First-principles data

Formula & Symmetry & Case & Method & Remark & Result \\
\hline
Cs$_2$ZnO$_2$ & P2$_1$/c, no. 14 & - & r²SCAN shifted to the HSE06 gap & - & refractive index at long wavelengths 1.82; electronic permittivity 3.32; refractive index at 589 nm 1.87; birefringence at long wavelengths 0.030; birefringence at 589 nm 0.032; Abbe number 21 \\
AgZn$_2$GaSe$_4$ & I$\bar{4}$2m, no. 121 & Mg-for-Ga substitution (MgGa), in the growth that favours it most & r²SCAN with HSE06 band edges & further charges may be stable & formation energy with Fermi level at valence band top (charge 0) 1.14 eV; formation energy with Fermi level at valence band top (charge -1) 1.27 eV \\
Y$_2$Ir$_4$CuSi$_3$ & P$\bar{4}$m2, no. 115 & - & r²SCAN & - & states at Fermi level with spin-orbit coupling 0.54 per eV per atom; cohesive energy with spin-orbit coupling 6.14 eV/atom \\
Bi$_6$UO$_{12}$ & R$\bar{3}$, no. 148 & - & r²SCAN & - & energy above hull 0.0 meV/atom; cohesive energy 4.55 eV/atom; density 8.96 g/cm³; formation energy with spin-orbit coupling -1.615 eV/atom \\
Zr$_2$VNi$_9$ & P4/mmm, no. 123 & - & r²SCAN + spin-orbit coupling & - & magnetic anisotropy constant -0.050 MJ/m³; magnetic anisotropy energy -0.046 meV per magnetic atom; spin magnetisation 0.11 T \\
In$_2$Te$_2$S & C2/m, no. 12 & - & HSE06 + spin-orbit coupling & - & undoped Seebeck coefficient (best conducting, 900 K) -501 μV/K; undoped Seebeck coefficient (second, 900 K) -882 μV/K; undoped Seebeck coefficient (third, 900 K) 253 μV/K \\
Ca2Rh4InGe3 & P-4m2 & - & r²SCAN & - & interband ε2 (0.5 eV) 85; interband ε2 (0.75 eV) 51; interband ε2 (1 eV) 35; interband ε2 (1.25 eV) 30; interband ε2 (1.5 eV) 22; interband ε2 (2 eV) 16 \\
CuAg$_3$ & P4/nmm, no. 129 & - & r²SCAN & - & computed band gap 0.0 eV \\
strontium monoxide & P6$_3$/mmc, no. 194 & started as wurtzite & WC & - & energy relative to the rocksalt structure 91.32 meV/atom \\
ScCrTe4 & Imma & - & r²SCAN+rVV10 & - & band centre from the Fermi level (filled shells, Te 5p) -2.21 eV \\
Mg$_3$BeAl$_8$O$_{16}$ & P6$_3$mc, no. 186 & - & r²SCAN & - & computed least direct gap 6.36 eV \\
PbSi$_5$C$_6$ & Pmm2, no. 25 & - & PBEsol & - & energy of formation 0.1 eV/atom \\